DFT results

La₃Rh₂Ag₂Si₄ (space group Immm) was studied in DFT-r2SCAN, where its per-atom electron population of the occupied Ag(4d) states equals 9.7, its centre of gravity of the occupied Ag 4d states with respect to the Fermi energy equals -5.69 eV, its per-atom electron population of the occupied Si(3p) states equals 2.9 and its centre of gravity of the occupied Si 3p states with respect to the Fermi energy equals -2.99 eV. Zr5CoSn3 (space group P63/mcm) was studied in DFT-r2SCAN, where its per-atom electron population of the occupied Zr(4d) states equals 3.2, its centre of gravity of the occupied Zr 4d states with respect to the Fermi energy equals -1.75 eV, its per-atom electron population of the occupied Co(3d) states equals 7.7, its centre of gravity of the occupied Co 3d states with respect to the Fermi energy equals -2.58 eV, its per-atom electron population of the occupied Sn(5s) states equals 1.3 and its centre of gravity of the occupied Sn 5s states with respect to the Fermi energy equals -7.80 eV. Within DFT-r2SCAN, Nd₂SiO₄Se (space group Pbcm) is found to have a per-atom electron population of the occupied Nd(5d) states of 1.3, an occupied Nd 5d band centre relative to the VBM of -4.31 eV, a per-atom electron population of the occupied Si(3p) states of 0.9, an occupied Si 3p band centre relative to the VBM of -6.37 eV, a per-atom electron population of the occupied O(2p) states of 5.0 and an occupied O 2p band centre relative to the VBM of -4.76 eV. beryllium dibromide (BeBr₂) (space group Ibam) was studied in r²SCAN+rVV10, where its per-atom electron population of the occupied Br(4p) states equals 5.2 and its occupied Br 4p band centre relative to the VBM equals -1.72 eV. Cd₂ZnCl₆ (space group C2/c) was studied in r²SCAN+rVV10, where its per-atom electron population of the occupied Cd(4d) states equals 10, its occupied Cd 4d band centre relative to the VBM equals -6.53 eV, its per-atom electron population of the occupied Zn(3d) states equals 10, its occupied Zn 3d band centre relative to the VBM equals -5.19 eV, its per-atom electron population of the occupied Cl(3p) states equals 5.7 and its occupied Cl 3p band centre relative to the VBM equals -1.46 eV. KTlPuCl₆ (space group Cc) was studied in r²SCAN+U, where its per-atom electron population of the occupied K(3p) states equals 6.0, its occupied K 3p band centre relative to the VBM equals -11.77 eV, its per-atom electron population of the occupied Tl(6s) states equals 2.0, its occupied Tl 6s band centre relative to the VBM equals -2.62 eV, its per-atom electron population of the occupied Tl(6p) states equals 0.6 and its per-atom electron population of the occupied Pu(6d) states equals 2.2. Within DFT-r2SCAN, Th2RuIr3Si4 (space group P-4m2) is found to have a per-atom electron population of the occupied Th(6d) states of 2.8, a centre of gravity of the occupied Th 6d states with respect to the Fermi energy of -3.17 eV, a per-atom electron population of the occupied Th(5f) states of 0.6, a centre of gravity of the occupied Th 5f states with respect to the Fermi energy of -2.16 eV, a per-atom electron population of the occupied Ru(4d) states of 7.5 and a centre of gravity of the occupied Ru 4d states with respect to the Fermi energy of -2.60 eV. InGa2Ge2 (space group I4/mmm) was studied in DFT-r2SCAN, where its per-atom electron population of the occupied In(5s) states equals 1.6, its centre of gravity of the occupied In 5s states with respect to the Fermi energy equals -4.03 eV, its per-atom electron population of the occupied In(5p) states equals 1.1, its centre of gravity of the occupied In 5p states with respect to the Fermi energy equals -4.37 eV, its per-atom electron population of the occupied Ga(4s) states equals 1.2 and its centre of gravity of the occupied Ga 4s states with respect to the Fermi energy equals -5.85 eV. B2 ScRh (space group Pm3̄m) was studied in DFT-r2SCAN, where its per-atom electron population of the occupied Sc(3d) states equals 1.8, its centre of gravity of the occupied Sc 3d states with respect to the Fermi energy equals -2.74 eV, its per-atom electron population of the occupied Rh(4d) states equals 8.4 and its centre of gravity of the occupied Rh 4d states with respect to the Fermi energy equals -2.97 eV. Within DFT-r2SCAN, Sr₂Ni₅Ge₄ (space group C2/m) is found to have a per-atom electron population of the occupied Ni(3d) states of 8.9, a centre of gravity of the occupied Ni 3d states with respect to the Fermi energy of -2.11 eV, a per-atom electron population of the occupied Ge(4s) states of 1.6, a centre of gravity of the occupied Ge 4s states with respect to the Fermi energy of -8.98 eV, a per-atom electron population of the occupied Ge(4p) states of 3.3 and a centre of gravity of the occupied Ge 4p states with respect to the Fermi energy of -3.19 eV. Within DFT-r2SCAN, MoSBr (space group F-43m) is found to have a per-atom electron population of the occupied Mo(4d) states of 5.1, an occupied Mo 4d band centre relative to the VBM of -2.68 eV, a per-atom electron population of the occupied S(3p) states of 4.2, an occupied S 3p band centre relative to the VBM of -3.76 eV, a per-atom electron population of the occupied Br(4p) states of 5.3 and an occupied Br 4p band centre relative to the VBM of -3.76 eV. Within DFT-r2SCAN, VWIr2 (space group Cmmm) is found to have a per-atom electron population of the occupied V(3d) states of 3.8, a centre of gravity of the occupied V 3d states with respect to the Fermi energy of -1.96 eV, a per-atom electron population of the occupied W(5d) states of 4.9, a centre of gravity of the occupied W 5d states with respect to the Fermi energy of -3.24 eV, a per-atom electron population of the occupied Ir(5d) states of 7.9 and a centre of gravity of the occupied Ir 5d states with respect to the Fermi energy of -3.56 eV.